Computed values

- K2NiH4 (I4/mmm), +1.5% shear strain between [001] and [100]: DD-PBE0 calculated minimum vertical band gap 4.719 eV
- KMn2Cu2AsSe2 (P4mm): r2SCAN meta-GGA cell volume per atom 20.7 Å³ per atom
- CoMnCrO4 (Imma): r2SCAN+U effective mass of holes in the a direction 6.9 m0, m*_h,∥c 14 m0, hole effective mass along the b axis 14 m0
- α-quartz germanium(IV) oxide (01-11) (P3121), outermost layer O, subsurface GeO: r2SCAN meta-GGA energy of filled surface states above the top of the valence band 2.22 eV, average surface stress (f_xx + f_yy)/2 (positive in tension) 1.2 N/m
- K3TmY2S6 (C2/m): r2SCAN+rVV10 cell volume per atom 25.2 Å³ per atom
- ZrMn6Al6 (Imm2): r2SCAN meta-GGA zirconium 4d occupation number per atom 3.2, E_F-referenced center of mass of the occupied Zr 4d partial DOS -2.15 eV, manganese 3d occupation number per atom 5.7, E_F-referenced center of mass of the occupied Mn 3d partial DOS -2.74 eV, aluminum 3p occupation number per atom 2.4, E_F-referenced center of mass of the occupied Al 3p partial DOS -3.40 eV
- Ba2GaSbS5 (Pnma): r2SCAN+rVV10 magnitude of the Ga quadrupole coupling constant 20.4 MHz, highest pure quadrupole resonance frequency of gallium 11.6 MHz, electric field gradient V_zz at Sb -24.4 ×10²¹ V/m², asymmetry parameter η of the Sb EFG tensor 0.49, magnitude of the Sb quadrupole coupling constant 320 MHz, highest pure quadrupole resonance frequency of antimony 92.2 MHz
- RuZn2Si (P63/mmc): r2SCAN meta-GGA cell volume per atom 14.6 Å³ per atom
- Hf3Rh5 (Pbam): HSE06 hybrid DFT mean density of states in a window of roughly ±0.4 eV centred on E_F 0.317 states/eV per atom, G_Hill 72.48 GPa, Young's modulus E in the Hill approximation 194.9 GPa, Poisson's ratio from the Hill-averaged bulk and shear moduli 0.344, longitudinal wave speed c_L in a polycrystal 4.747 km s⁻¹, transverse acoustic velocity v_T in polycrystalline form 2.312 km s⁻¹
- FeCo14Ir (Amm2): r2SCAN meta-GGA net magnetization 1.88 T, spin polarisation at the Fermi level -58 %
- Sr3AcRhO6 (R-3c): r2SCAN shifted to the HSE06 gap photon energy at which the direct absorption coefficient reaches 1 μm⁻¹ 3.76 eV, calculated excess of the optical onset over the energy gap 0.14 eV, photon energy at which the direct absorption coefficient reaches 10 μm⁻¹ 4.08 eV, absorption coefficient at 589 nm from direct transitions 0.00 per μm, η_max of an ideal 0.5 μm thick solar cell (direct transitions only) 0.4 %
- Pd3ZnSb8 (R-3): r2SCAN meta-GGA palladium 4d occupation number per atom 9.2, E_F-referenced center of mass of the occupied Pd 4d partial DOS -3.84 eV, zinc 3d occupation number per atom 9.9, E_F-referenced center of mass of the occupied Zn 3d partial DOS -7.50 eV, antimony 5s occupation number per atom 1.8, E_F-referenced center of mass of the occupied Sb 5s partial DOS -9.23 eV